PET-OMat-S (machine-learned potential) run on Tl2ZnBr4 (P21) finished: volume of the conventional unit cell (14 atoms) = 512.6 Å³, volume per atom = 36.61 Å³
PET-OMAD-S (machine-learned potential) run on Cs2BaCaZnSe4 (Cm) finished: unit cell volume (18 atoms) = 632.0 Å³, volume per atom = 35.11 Å³
DFT (PBE) run on Ta2NbGe3Si3 (C2) finished: cell volume = 279.2 Å³, number of formula units Z = 2, volume per atom = 15.51 Å³
DFT (PBE) run on K3TaTe4 (Cmc21) finished: conventional cell volume = 1313 Å³, number of formula units Z = 4, volume per atom = 41.04 Å³
r2SCAN+rVV10 run on WICl (P-1) finished: unit cell volume = 498.2 Å³, number of atoms in the cell = 18
DFT (r2SCAN) run on CoNiGeSi (Pmm2) finished: volume of the conventional unit cell = 47.44 Å³, number of atoms in the cell = 4
optB88-vdW run on Zr4PdAu (P4/mmm) finished: unit cell volume = 123.7 Å³, number of atoms in the cell = 6
DFT (PBEsol) run on Ru2Ni (C2/m) finished: volume of the conventional unit cell = 149.7 Å³, number of atoms in the cell = 12
hybrid DFT (HSE06) run on Ag2InGaSe4 (I-4) finished: unit cell volume = 426.4 Å³, number of atoms in the cell = 16, volume per atom = 26.65 Å³
DFT (r2SCAN) run on Os3As2 (P-3m1) finished: cell volume (5 atoms) = 77.82 Å³
PET-MAD-S 1.6 (machine-learned potential) run on TaNbRu3 (Cmcm) finished: cell volume V (Z = 4) = 313.7 Å³, volume per atom = 15.68 Å³
DFT (r2SCAN) run on Zr4CoNi (I422) finished: cell volume V (Z = 2) = 218.8 Å³
MACE-MPA-0 (machine-learned potential) run on HfZr2S6 (Immm) finished: conventional cell volume = 366.6 Å³, number of atoms in the cell = 18
hybrid DFT (HSE06) run on Ag2Ga2S3Te (C2) finished: unit cell volume = 380.2 Å³, number of formula units Z = 2
r2SCAN+rVV10 run on Tl4TeIF (P21/m) finished: conventional cell volume (Z = 2) = 449.5 Å³, volume per atom = 32.11 Å³
DFT (PBEsol) run on RhPt2Si (C2/m) finished: unit-cell volume = 224.5 Å³, number of atoms in the cell = 16